VMoO₅ (Cm); r2SCAN+U; CV at 50 K: 15.4 J/(mol K); CV at 100 K: 49.0 J/(mol K); CV at 200 K: 99.4 J/(mol K); CV at 298 K: 126.7 J/(mol K); CV at 600 K: 158.2 J/(mol K); CV at 1000 K: 168.0 J/(mol K)